Calculated properties

rhombohedral AuScF4 [R-3m, no. 166] by PET-MAD-S 1.6+D3(BJ) (machine-learned potential) -> volume of the unit cell (hexagonal axes, 18 atoms) 237.1 Å³, volume per atom 13.17 Å³
rhombohedral Zn2SeTe [R-3m, no. 166] by PET-OMAD-S (machine-learned potential) -> volume of the unit cell (hexagonal axes) 490.0 Å³, number of formula units Z 6
tetragonal BiLi6Sb [P4/mmm, no. 123] by r2SCAN -> volume of the unit cell (8 atoms) 144.1 Å³
trigonal AlGaNSb [P3m1, no. 156] by PET-OMAD-S (machine-learned potential) -> volume of the unit cell 70.20 Å³, number of atoms in the cell 4
rhombohedral InN3 [R-3m, no. 166] by r2SCAN -> volume of the unit cell (hexagonal axes, Z = 3) 244.6 Å³
monoclinic Sr5BaS2Se4 [C2/m, no. 12] by PET-OMAD-S (machine-learned potential) -> volume of the unit cell (Z = 2) 709.7 Å³
2H-WSe2 [P63/mmc] by vdW-DF-C09 -> volume of the unit cell 122.0 Å³, number of atoms in the cell 6
orthorhombic Ta2ON2 [Pbca, no. 61] by r2SCAN -> volume of the unit cell 466.8 Å³, number of atoms in the cell 40
tetragonal CuZrSiAs [P4/nmm, no. 129] by r2SCAN -> volume of the unit cell 129.5 Å³, number of atoms in the cell 8
epsilon-TiH2 [I4/mmm] by PBEsol -> volume of the unit cell (6 atoms) 41.75 Å³, volume per atom 6.958 Å³
rhombohedral Be3Zn4S6Se [R3m, no. 160] by PBEsol -> volume of the unit cell (hexagonal axes) 734.0 Å³, number of formula units Z 3
monoclinic MnAt2 [C2/m, no. 12] by rVV10 -> volume of the unit cell (Z = 2) 217.8 Å³, volume per atom 36.30 Å³
monoclinic Ge3Si [P21/m, no. 11] by GFN1-xTB (tight binding) -> volume of the unit cell 189.4 Å³, number of formula units Z 2
orthorhombic V2TiN3 [Immm, no. 71] by r2SCAN -> volume of the unit cell 110.3 Å³, number of formula units Z 2
PbSnTe2 [Pmm2] by r2SCAN -> volume of the unit cell (4 atoms) 135.7 Å³
Co3Fe [P63/mmc] by TPSS -> volume of the unit cell 86.05 Å³, number of formula units Z 2